DFT-r2SCAN predicts that C4HfNb2Ti [P2/m] has a unit-cell volume of 90.32 Å³ and a number of atoms in the cell of 8.
DFT-r2SCAN gives LaN6Y5 [C2/m] a unit cell volume (Z = 2) of 368.0 Å³.
r²SCAN+rVV10 gives AgFeI6K2 [C2] a unit cell volume (Z = 4) of 1658 Å³ and a volume per atom of 41.45 Å³.
r²SCAN+D4 predicts that Bi8Se3 [R-3m] has a cell volume V (hexagonal axes) of 1079 Å³ and a number of atoms in the cell of 33.
DFT-HSE06 gives LiNaS4Sc2 [P3m1] a unit-cell volume of 307.8 Å³, a number of atoms in the cell of 16 and a volume per atom of 19.24 Å³.
vdW-DF-cx gives In2Ga3Sb5 [I-4m2] a unit-cell volume (20 atoms) of 639.0 Å³.
DFT-PBEsol predicts that KPrS2 [R-3m] has a unit cell volume (hexagonal axes) of 321.5 Å³ and a number of formula units Z of 3.
DFT-r2SCAN gives B2 ruthenium monosilicide a unit-cell volume (2 atoms) of 24.72 Å³.